Within r2SCAN meta-GGA, hexagonal HoCuPb (space group P6₃mc, no. 186) is found to have a single-crystal elastic constant C11 of 153 GPa, a single-crystal elastic constant C12 of 62.6 GPa, a single-crystal elastic constant C13 of 41.4 GPa, a single-crystal elastic constant C33 of 125 GPa and a single-crystal elastic constant C44 of 62.2 GPa.

A (001) slab of tetragonal TiAu (space group P4/mmm, no. 123) (top layer half a plane of Au, then Ti) was studied in r2SCAN meta-GGA, where its average surface stress (f_xx + f_yy)/2 (positive in tension) equals 1.2 N/m.

orthorhombic In₄Al₃N₇ (space group Imm2, no. 44) was studied in r2SCAN meta-GGA, where its lattice parameter a equals 3.317 Å, its b lattice parameter equals 23.60 Å, its cell length c equals 4.705 Å, its mass density equals 5.755 g/cm^3, its average distance from each atom to its closest neighbor equals 1.960 Å and its mean interatomic distance between indium and its 4 nearest neighbouring atoms equals 2.151 Å.

The Mössbauer hyperfine parameters of 99Ru in tetragonal ZrNiRu₂B (space group P4/mmm, no. 123) was studied in r2SCAN meta-GGA, where its Ru Mössbauer isomer shift with respect to ruthenium metal equals -0.22 mm/s, its quadrupole coupling eQV_zz at the Ru site equals 0.69 mm/s, its electric field gradient V_zz at Ru equals 8.86 ×10²¹ V/m² and its Ru-site field-gradient asymmetry parameter equals 0.73.

tetragonal Cr₂Pd₉Ag (space group P4/mmm, no. 123) was studied in r2SCAN meta-GGA, where its single-crystal elastic constant C11 equals 206 GPa, its single-crystal elastic constant C12 equals 145 GPa, its single-crystal elastic constant C13 equals 146 GPa, its single-crystal elastic constant C33 equals 203 GPa, its single-crystal elastic constant C44 equals 77.3 GPa and its single-crystal elastic constant C66 equals 81.7 GPa.

As measured, KMnCl3 (tetragonal perovskite) has a density of 2.67 g/cm³ (flotation in toluene). tetragonal KMnCl₃ (space group P4/mbm, no. 127) was studied in r2SCAN+U, where its E_above_hull equals 10 meV/atom and its mass density equals 2.66 g/cm^3.

Within PET-OMat-S (machine-learned potential), a neutral vanadium-on-Co antisite defect in monoclinic CoVS₃ (space group P2₁/m, no. 11) (vs. pure elements, 30 atoms/cell) (remark: doubtful: it includes the strain energy of another functional's geometry) is found to have an energy of formation of -0.8 eV.

Within r2SCAN meta-GGA, cubic Sc₃ZnN (space group Pm-3m, no. 221) (remark: metallic, and in good metals electrons carry most of the heat) is found to have a Pugh's ratio B/G of 1.24, a longitudinal wave velocity of 7.49 km/s, a transverse elastic wave velocity v_t of 4.67 km/s, a mean sound velocity v_m of 5.15 km/s, a Debye temp. of 598 K and a minimum lattice contribution to the thermal conductivity of 1.4 W/(m·K).

Within DFT (PBEsol), monoclinic Ag₃AlGa₂O₆ (space group C2/m, no. 12) (+2% strain along [001], no Poisson relaxation) (remark: without LO-TO splitting) is found to have a highest optical phonon frequency at Γ of 634 1/cm.

Within PBEsol+D3(BJ), triclinic AlPSSe₃ (space group P1, no. 1) is found to have a m_e* of 0.75 mₑ.

Ni9AlGe2 (space group P4/mmm) was studied in r2SCAN+SOC, where its spin contribution to the magnetization equals 0.13 T.

orthorhombic Mg₁₄ZnSn (space group Amm2, no. 38) was studied in r2SCAN meta-GGA, where its atomic volume equals 22 Å3/atom.

Within r2SCAN meta-GGA, triclinic Cs₈Hf₂Zr₂Ti₁₁GeO₃₅Te (space group P1, no. 1) is found to have a bulk modulus B_0 of 47 GPa.

A (100) slab of tetragonal CaPt₂AlSi (space group P4/nmm, no. 129) (t_film = 4.1 Å) was studied in HSE12, where its calculated bandgap energy equals 0.0 eV.

Within r2SCAN meta-GGA, TlCrO4 (space group Pnma) is found to have an electron effective mass m_n* (density of states) of 7.7 mₑ, a N_C (300 K) of 5.4e+20 per cm³, an energy separation between the two lowest conduction bands of 0.00 eV, a hole effective mass of 4.6 mₑ, a DOS effective mass m*_DOS (holes) of 5.9 mₑ and an effective density of states in the valence band at 300 K of 3.6e+20 per cm³.

Within MACE-MPA-0 (machine-learned potential), tetragonal Fe₆PtPdAg₂ (space group P4mm, no. 99) is found to have a bulk modulus B_0 of 141 GPa.

trigonal KPbAsCl₆ (space group P312, no. 149) was studied in r2SCAN+rVV10, where its heat of formation equals -1.3 eV per atom.

cubic Ti₆ZnIn (space group Pm-3, no. 200) was studied in r2SCAN meta-GGA, where its largest site-resolved magnetic moment equals 0.50 μB, its saturation magnetization equals 0.00 T, its spin polarization ratio at the Fermi energy (absolute value) equals 0.00 % and its magnetic energy difference ΔE = E_other − E_FM (lowest-energy other order) equals -9 meV per magnetic atom.

monoclinic Y₅Ga₃ (space group C2/m, no. 12) was studied in r2SCAN meta-GGA, where its Y 4d orbital occupancy per atom equals 1.9, its centroid of the occupied Y 4d PDOS (E_F = 0) equals -1.33 eV, its Ga 4s orbital occupancy per atom equals 1.2, its centroid of the occupied Ga 4s PDOS (E_F = 0) equals -5.97 eV, its Ga 4p orbital occupancy per atom equals 2.6 and its centroid of the occupied Ga 4p PDOS (E_F = 0) equals -1.37 eV.

alpha-BaZr(PO₄)₂ (space group C2/m, no. 12) was studied in r2SCAN meta-GGA, where its effective LO phonon energy ħω_LO equals 47 meV.

rhombohedral ZnNiO₂ (space group R-3m, no. 166) (T = 300 K) was studied in r2SCAN+U, where its upper cut-off frequency enclosing 50% of the integrated spectral thermal conductivity κ(ω) equals 90 1/cm and its upper cut-off frequency enclosing 90% of the integrated spectral thermal conductivity κ(ω) equals 248 1/cm.

Within r2SCAN+rVV10 with HSE06 band edges, F incorporated on the S sublattice in 1T-PtS₂ (at the chemical potential limit most favorable to the defect) is found to have a formation energy in the +1 charge state with the Fermi level at the valence band maximum of 0.69 eV, a formation energy in the 0 charge state with the Fermi level at the valence band maximum of 1.15 eV and a formation energy in the -1 charge state with the Fermi level at the valence band maximum of 2.45 eV.

GaN was studied in r2SCAN meta-GGA, where its Ga–N nearest-neighbor distance equals 1.95 Å.

La incorporated on the Ca sublattice in trigonal Sr₂CaO₃ (space group P-3m1, no. 164) was studied in HSE06 hybrid DFT, where its transition level ε(+1/0) measured from the VBM equals 4.84 eV and its transition level ε(+1/0) measured down from the CBM equals 0.03 eV.